compound	symmetry	method	result
Pt$_{8}$RhV$_{2}$	No. 12	r²SCAN	energy above hull 45 meV/atom; cohesive energy 5.85 eV/atom; states at Fermi level 0.94 per eV per atom; unenhanced Sommerfeld coefficient 24.4 mJ/(mol K²); density 18.06 g/cm³; formation energy with spin-orbit coupling -0.359 eV/atom
IrNi$_{2}$Y$_{6}$	No. 71	r²SCAN	energy above hull 45 meV/atom; cohesive energy 4.97 eV/atom; states at Fermi level 0.75 per eV per atom; unenhanced Sommerfeld coefficient 15.84 mJ/(mol K²); density 6.57 g/cm³; formation energy with spin-orbit coupling -0.392 eV/atom
Au$_{7}$Pd$_{4}$	No. 2	r²SCAN	energy above hull 0.0 meV/atom; cohesive energy 3.78 eV/atom; states at Fermi level 0.29 per eV per atom; unenhanced Sommerfeld coefficient 7.5 mJ/(mol K²); density 16.49 g/cm³; formation energy with spin-orbit coupling -0.115 eV/atom
GaTiPt$_{2}$	No. 139	r²SCAN	energy above hull 37 meV/atom; cohesive energy 5.58 eV/atom; states at Fermi level 0.36 per eV per atom; unenhanced Sommerfeld coefficient 3.40 mJ/(mol K²); density 14.07 g/cm³; formation energy with spin-orbit coupling -0.839 eV/atom
MoNb$_{2}$Se$_{4}$S$_{2}$	No. 160	r2SCAN+rVV10	energy above hull 53 meV/atom; cohesive energy 5.01 eV/atom; states at Fermi level 0.06 per eV per atom; unenhanced Sommerfeld coefficient 1.17 mJ/(mol K²); density 5.85 g/cm³
In$_{2}$YCa$_{2}$	No. 127	r²SCAN	energy above hull 99 meV/atom; cohesive energy 3.06 eV/atom; states at Fermi level 0.49 per eV per atom; unenhanced Sommerfeld coefficient 5.70 mJ/(mol K²); density 4.33 g/cm³
AlCr$_{4}$V	No. 123	r²SCAN	energy above hull 65 meV/atom; cohesive energy 3.76 eV/atom; states at Fermi level 0.51 per eV per atom; unenhanced Sommerfeld coefficient 7.20 mJ/(mol K²); density 5.95 g/cm³
La4SbSe3	Cmmm	r2SCAN+rVV10	energy above hull 9 meV/atom; cohesive energy 5.56 eV/atom; states at Fermi level 0.49 per eV per atom; unenhanced Sommerfeld coefficient 9.12 mJ/(mol K²); density 6.37 g/cm³; formation energy with spin-orbit coupling -2.081 eV/atom
NiVTe2	Cmce	r2SCAN+rVV10	energy above hull 13 meV/atom; cohesive energy 4.12 eV/atom; states at Fermi level 0.27 per eV per atom; unenhanced Sommerfeld coefficient 2.56 mJ/(mol K²); density 6.91 g/cm³; formation energy with spin-orbit coupling -0.401 eV/atom
RhNi$_{2}$Y$_{6}$	No. 71	r²SCAN	energy above hull 38 meV/atom; cohesive energy 4.75 eV/atom; states at Fermi level 0.79 per eV per atom; unenhanced Sommerfeld coefficient 16.74 mJ/(mol K²); density 5.84 g/cm³
Ag$_{3}$Rb$_{4}$F$_{10}$	No. 139	r²SCAN	energy above hull 2 meV/atom; cohesive energy 3.36 eV/atom; states at Fermi level 0.24 per eV per atom; unenhanced Sommerfeld coefficient 9.7 mJ/(mol K²); density 4.80 g/cm³
ZrFeSi	Pnma	r²SCAN	energy above hull 0.0 meV/atom; cohesive energy 5.71 eV/atom; states at Fermi level 0.25 per eV per atom; unenhanced Sommerfeld coefficient 1.77 mJ/(mol K²); density 6.29 g/cm³